CsIn3S5 [P21/c] | r2SCAN+rVV10 | unit cell volume (36 atoms) 1087 Å³
C₁₂H₁₈O₂S [C2] | r2SCAN+rVV10 | unit cell volume (Z = 4) 1171 Å³
YZrZn2 [P4/mmm] | DFT-PBEsol | unit cell volume 78.62 Å³ | number of formula units Z 1
1T-HfSe2 [P-3m1] | r2SCAN+rVV10 | unit cell volume (3 atoms) 75.61 Å³